{"formula": "Ti6GaSb2", "sg": "P-62m, hexagonal", "xc": "DFT (r2SCAN)", "electrons per atom (filled shells, Sb 5s)": 1.5, "band centre from the Fermi level (filled shells, Sb 5s) [eV]": -10.43, "electrons per atom (filled shells, Sb 5p)": 3.8, "band centre from the Fermi level (filled shells, Sb 5p) [eV]": -3.76}
{"formula": "ZnGa2TeSe3", "sg": "P1, triclinic", "xc": "r2SCAN+rVV10 and r2SCAN", "remark": "signs depend on the cell's orientation", "piezoelectric stress coefficient (e11) [C/m²]": 0.05, "piezoelectric stress coefficient (e12) [C/m²]": 0.01, "piezoelectric stress coefficient (e13) [C/m²]": 0.01, "piezoelectric stress coefficient (e14) [C/m²]": -0.05, "piezoelectric stress coefficient (e15) [C/m²]": -0.06, "piezoelectric stress coefficient (e16) [C/m²]": 0.02}